Simulation summary

compound & space group & theory & remark & result \\
\hline
Mo6Os7Ir2N3 & P-62m & r²SCAN & - & volume of the conventional unit cell (Z = 1) 232.9 Å³; volume per atom 12.94 Å³ \\
cubic Cl6 Cs2 Ru1 & Fm-3m, no. 225 & r²SCAN+rVV10 & - & volume of the conventional unit cell (Z = 4) 1035 Å³ \\
cubic Ir3 Pb1 & Pm-3m, no. 221 & AM05 & - & volume of the conventional unit cell (4 atoms) 63.43 Å³ \\
cubic Be4 O3 Se1 & P-43m, no. 215 & r²SCAN & - & volume of the conventional unit cell (8 atoms) 73.70 Å³; volume per atom 9.213 Å³ \\
orthorhombic O6 Pa1 Tl1 W1 & Ima2, no. 46 & r²SCAN & - & volume of the conventional unit cell 651.6 Å³; number of atoms in the cell 36; volume per atom 18.10 Å³ \\
Ca2Al2S5 & Ima2 & r²SCAN & - & volume of the conventional unit cell (36 atoms) 761.2 Å³ \\
tetragonal Al5 Co2 Ni1 & I4mm, no. 107 & EAM (force field) & doubtful: it relaxed to a cell whose proportions differ from the given one's by over 8% & volume of the conventional unit cell (16 atoms) 197.6 Å³ \\
trigonal Cu3 Mn3 P1 Sb2 & P3m1, no. 156 & SevenNet-0 (machine-learned potential) & - & volume of the conventional unit cell (Z = 1) 158.9 Å³ \\
orthorhombic Se3 Te1 Zn4 & Pmm2, no. 25 & GGA-PBEsol & - & volume of the conventional unit cell 189.4 Å³; number of formula units Z 1 \\
permingeatite (Cu$_3$SbSe$_4$) & - & GGA-PBEsol & - & volume of the conventional unit cell (16 atoms) 354.1 Å³ \\
tetragonal Co1 Mn2 Ni1 Sb2 & P-4m2, no. 115 & r²SCAN & - & volume of the conventional unit cell (6 atoms) 100.8 Å³ \\
hexagonal Si1 W1 & P-6m2, no. 187 & GGA-PBE & - & volume of the conventional unit cell 30.10 Å³; number of formula units Z 1; volume per atom 15.05 Å³ \\
monoclinic Hf1 Te3 & P2$_1$/m, no. 11 & r²SCAN+D4 & - & volume of the conventional unit cell 236.0 Å³; number of formula units Z 2; volume per atom 29.50 Å³ \\
Ni3H4 & Pm-3m & r²SCAN & - & volume of the conventional unit cell 44.87 Å³; number of atoms in the cell 7; volume per atom 6.410 Å³ \\
Sc2MnSi & Amm2 & r²SCAN & - & volume of the conventional unit cell 150.6 Å³; number of atoms in the cell 8; volume per atom 18.82 Å³ \\
rhombohedral Rb1 Sb1 Te2 & R-3m, no. 166 & PET-OMat-S (machine-learned potential) & - & volume of the conventional unit cell (hexagonal axes) 461.2 Å³; number of formula units Z 3 \\